Calculated properties

[r²SCAN] Al4IrLa2Pd3 [P-4m2]: ε_2 at 3 eV excluding the intraband (Drude) term = 7.1, ε_2 at 5 eV excluding the intraband (Drude) term = 6.5
[r²SCAN] Ca3MnN3 [Cmcm], neutral Mn vacancy, 56-atom cell, from the pure elements: defect formation enthalpy ΔH_f = 5.22 eV
[r²SCAN] Sc2V3Si4 [P21/c]: mean Bader effective charge Q_B of Sc = 1.48 e, mean Bader effective charge Q_B of V = 0.80 e, mean Bader effective charge Q_B of Si = -1.34 e
[r²SCAN] BaLa3Ru [C2/m]: electric field gradient V_zz at Ba = -2.58 ×10²¹ V/m², Ba-site field-gradient asymmetry parameter = 0.02, unsigned quadrupole coupling constant (QCC) of Ba = 14.7 MHz, highest pure quadrupole resonance frequency of barium = 7.36 MHz, electric field gradient V_zz at Ru = 7.32 ×10²¹ V/m², Ru-site field-gradient asymmetry parameter = 0.85
[r²SCAN] MgRh3Sc2 [P-3m1]: mean Bader basin volume V_Bader of Sc = 9.9 Å3, mean Bader basin volume V_Bader of Mg = 5.3 Å3, mean Bader basin volume V_Bader of Rh = 23.4 Å3
[PBEsol+D3] Ba3GeO2S3 [Cmm2] (remark: doubtful: the cell and its end members may not have kept one structure): mixing enthalpy with respect to P-43m Ba3GeO5 and P-43m Ba3GeS5 = 15.14 meV/atom
[N12] AuBr2Cs3 [I4/mmm]: lowest ω_opt(Γ) (< 0 if imaginary) = 22.66 cm-1
[r²SCAN with HSE06's shift] amorphous Zr90Ti10 oxide (remark: a learned potential made the glass): calculated Tauc band gap = 4.663 eV, real part of the refractive index at 633 nm = 2.214
[GGA-PBEsol] MnSbTe, neutral Sb-site vacancy in a sheet, calculated in a cell of 36 atoms: D(E) averaged from about 0.4 eV below to about 0.4 eV above E_F = 0.604 states/eV per atom, spin polarization near the Fermi level = -19.37 %, net spin magnetic moment per cell = 31.03 μ_B, maximum local spin moment = 2.969 μ_B
[HSE] AlAs2In5Sb4 [Pm], neutral In on the Sb site (site 1 of 4), calculated in a cell of 24 atoms: calculated occupied-unoccupied gap = 0.000 eV
[r²SCAN+rVV10] C14H13AuClN3 [P-1]: number of 2p electrons per carbon atom in filled states = 2.8, mean energy of the filled carbon 2p states measured from the valence band edge = -4.79 eV, number of 3p electrons per chlorine atom in filled states = 5.6, mean energy of the filled chlorine 3p states measured from the valence band edge = -1.57 eV
[r²SCAN] CoLa3Ni [C2/m]: plasma energy = 2.61 eV, Fermi-surface rms average of v_F = 2.83 ×10⁵ m/s, bulk resistivity × electron mean free path = 22.0 ×10⁻¹⁶ Ω m², lowest free-carrier plasma energy = 2.18 eV, highest plasma frequency ω_p in any direction = 3.10 eV, figure of merit ρλ along the optimal transport axis = 16.5 ×10⁻¹⁶ Ω m²
[r²SCAN+rVV10] CsSbSe2 [P-1]: volumetric mass density = 4.83 g/cm^3, E_hull (compound itself excluded from the hull) = -17 meV/atom, E_coh per atom = 3.09 eV atom⁻¹; vs observed: CsSbSe2 (P21/c): density 4.92 g/cm³ (direct density measurement)
[r²SCAN] CoGa2In [Cmcm]: (ρλ)_max (worst transport axis) = 28.3 ×10⁻¹⁶ Ω m²
[HSE] Ca2CuGeNi3Si [P3m1], superlattice with 1/1 periodicity: enthalpy of formation = -0.45 eV atom⁻¹
[r²SCAN with HSE06 band edges] MgZnSeS [R3m], Cr on Mg's site: number of unpaired electrons per defect of charge +1 = 3, number of unpaired electrons per defect of charge 0 = 4, number of unpaired electrons per defect of charge -1 = 5